Simulation summary

gehlenite (C2AS); DFT (r2SCAN); electron Fröhlich parameter αe 2.43; electron polaron stabilization energy 163 meV; electron-polaron mass m_pol 0.76 m_e; Fröhlich coupling constant α for holes 7.66; average LO phonon energy 65 meV